Calculated properties

monoclinic ZrO2 (P21/c), Nb on Zr's site next to a vacancy of Zr by DFT-r2SCAN (remark: the host may rearrange around Nb_Zr–v_Zr(0)) → (0/−3) thermodynamic transition level above the valence band edge 1.04 eV
Al2GeO6Sr (C2/c, no. 15), Ga substituting for Ge (GaGe) by r²SCAN with HSE06 band edges (remark: further charges may be stable) → acceptor ionization energy (0/−1) 2.04 eV, (0/−1) thermodynamic transition level below the conduction band edge 3.57 eV
AgAlP2S6 (Fdd2), As on S's site, site 16b at 0.01 0.28 0.84 by DFT-HSE06 → (+1/0) thermodynamic transition level above the valence band edge 0.48 eV, donor ionization energy (+1/0) 2.68 eV, acceptor ionization energy (0/−1) 1.49 eV, (0/−1) thermodynamic transition level below the conduction band edge 1.67 eV
Ag2P3 (C2/m, no. 12), Se substituting for P (SeP), on the 8j site with fractional coordinates 0.17, 0.38, 0.68 by r²SCAN with HSE06 band edges → (+1/0) thermodynamic transition level above the valence band edge 0.81 eV, donor ionization energy (+1/0) 0.21 eV, acceptor ionization energy (0/−1) 0.98 eV, (0/−1) thermodynamic transition level below the conduction band edge 0.04 eV
melt-quenched amorphous lanthanum-oxygen (40 at.% La and 60 at.% O), Si substituting for La (SiLa), site-to-site average by DFT-HSE06 (remark: this method failed its lab check; a learned potential made the glass) → (+1/−1) thermodynamic transition level above the valence band edge 4.08 eV, (+1/−1) thermodynamic transition level below the conduction band edge 0.70 eV
RbS2Y (R-3m, no. 166), Mg substituting for Y (MgY) by r²SCAN+rVV10 with HSE06 band edges → acceptor ionization energy (0/−1) 0.68 eV, (0/−1) thermodynamic transition level below the conduction band edge 2.59 eV
AsNbO5 (P4/n, no. 85), N substituting for O (NO), Wyckoff site 8g, x = 0.05, y = 0.7, z = 0.77 by r²SCAN with HSE06 band edges (remark: further charges may be stable) → (+3/0) thermodynamic transition level above the valence band edge 2.06 eV, (+3/0) thermodynamic transition level below the conduction band edge 2.78 eV, acceptor ionization energy (0/−1) 2.24 eV, (0/−1) thermodynamic transition level below the conduction band edge 2.60 eV
GaN, defect pair of a N vacancy and C substituting for Ga (VN–CGa) by DFT-HSE06 (remark: C_Ga–v_N can rearrange into a lower defect) → (+4/+2) thermodynamic transition level above the valence band edge 0.48 eV, (+4/+2) thermodynamic transition level below the conduction band edge 2.72 eV, (+2/+1) thermodynamic transition level above the valence band edge 2.32 eV, (+2/+1) thermodynamic transition level below the conduction band edge 0.88 eV, (+1/0) thermodynamic transition level above the valence band edge 3.18 eV, donor ionization energy (+1/0) 0.02 eV
MgS4Zn3 (I-42m, no. 121), Li substituting for Mg (LiMg) by DD-RSH-CAM → (+1/−1) thermodynamic transition level above the valence band edge 0.91 eV, (+1/−1) thermodynamic transition level below the conduction band edge 3.50 eV
cubic O3Sc2, defect pair of a Sc vacancy and Si substituting for Sc (VSc–SiSc) by DFT-HSE06 (remark: the host may rearrange around Si_Sc–v_Sc(+2); the host may rearrange around Si_Sc–v_Sc(+1)) → (+2/+1) thermodynamic transition level above the valence band edge 0.78 eV, (+2/+1) thermodynamic transition level below the conduction band edge 4.91 eV
O24Ti7Zr5 (Pc, no. 7), interstitial Zr (Zr_i) by DFT-HSE06 → (+4/+3) thermodynamic transition level above the valence band edge 3.56 eV, (+4/+3) thermodynamic transition level below the conduction band edge 1.28 eV, (+3/+2) thermodynamic transition level above the valence band edge 4.46 eV, (+3/+2) thermodynamic transition level below the conduction band edge 0.38 eV
vacancy-ordered double perovskite Cs2I6Te, H interstitial (H_i) by r²SCAN+rVV10 with HSE06 band edges (remark: further charges may be stable) → (+1/0) thermodynamic transition level above the valence band edge 1.00 eV, donor ionization energy (+1/0) 0.77 eV
Ga2S4Te (I4/m, no. 87), S vacancy (VS) by DFT-HSE06 → (+2/0) thermodynamic transition level above the valence band edge 0.53 eV, (+2/0) thermodynamic transition level below the conduction band edge 2.06 eV, acceptor ionization energy (0/−1) 1.04 eV, (0/−1) thermodynamic transition level below the conduction band edge 1.55 eV
beta-Mg2O4Si, interstitial Mg (Mg_i) by DFT-HSE06 (remark: further charges may be stable) → (+2/0) thermodynamic transition level above the valence band edge 5.28 eV, (+2/0) thermodynamic transition level below the conduction band edge 1.35 eV
beta-B4CaO7, Ca vacancy (VCa) by DFT-HSE06 → (+3/+2) thermodynamic transition level above the valence band edge 0.12 eV, (+3/+2) thermodynamic transition level below the conduction band edge 8.47 eV, (+2/−1) thermodynamic transition level above the valence band edge 0.95 eV, (+2/−1) thermodynamic transition level below the conduction band edge 7.64 eV, (−1/−2) thermodynamic transition level above the valence band edge 1.26 eV, (−1/−2) thermodynamic transition level below the conduction band edge 7.33 eV
AgCuZnSiTe4 (I-4), F on Te's site by DD-RSH-CAM → (+1/−1) thermodynamic transition level above the valence band edge 0.92 eV, (+1/−1) thermodynamic transition level below the conduction band edge 0.25 eV
Ga2MgN4Si (I-42m, no. 121), C substituting for N (CN) by DD-RSH-CAM → acceptor ionization energy (0/−1) 2.50 eV, (0/−1) thermodynamic transition level below the conduction band edge 2.32 eV
Sb2SnZn (I-42d, no. 122), Sb on the Sn site (SbSn) by r²SCAN+rVV10 with HSE06 band edges → (+1/0) thermodynamic transition level above the valence band edge 0.38 eV, donor ionization energy (+1/0) 0.19 eV
Ca5P8 (C2/m, no. 12), Se substituting for P (SeP), Wyckoff 4i, at 0.28 0 0.74 in direct coordinates by DFT-HSE06 (remark: further charges may be stable) → (+1/−1) thermodynamic transition level above the valence band edge 1.43 eV, (+1/−1) thermodynamic transition level below the conduction band edge 0.45 eV
gamma-Ca2O4Si (Pnma, no. 62), O vacancy (VO), crystallographic site 8d, x/a = 0.16, y/b = 0.56, z/c = 0.3 by DFT-HSE06 (remark: further charges may be stable) → (+2/0) thermodynamic transition level above the valence band edge 3.35 eV, (+2/0) thermodynamic transition level below the conduction band edge 2.60 eV
stannite CuGaSe4Zn2, Mg substituting for Cu (MgCu) by DFT-HSE06 → (+1/0) thermodynamic transition level above the valence band edge 1.78 eV, donor ionization energy (+1/0) 0.02 eV
brannerite CdO6V2, H interstitial (H_i) by DFT-HSE06 → (+1/0) thermodynamic transition level above the valence band edge 2.06 eV, donor ionization energy (+1/0) 1.63 eV
weberite-type La3O7Ta, La vacancy (VLa), 4a site at (0, 0, 0) by r²SCAN with HSE06 band edges (remark: By its imaginary polar vibration the perfect crystal would distort at 0 K, and these numbers are for the undistorted form) → (+3/+2) thermodynamic transition level above the valence band edge 0.67 eV, (+3/+2) thermodynamic transition level below the conduction band edge 4.33 eV
Mg3Te4Zn (P-43m, no. 215), Al substituting for Mg (AlMg) by r²SCAN+rVV10 with HSE06 band edges (remark: further charges may be stable) → (+1/−1) thermodynamic transition level above the valence band edge 2.60 eV, (+1/−1) thermodynamic transition level below the conduction band edge 0.23 eV